DFT-r2SCAN predicts that CeEu2B2N4 (space group Immm) has a d_NN(B–N) of 1.46 Å, a d_NN(Eu–N) of 2.50 Å and a d_NN(Ce–N) of 2.61 Å.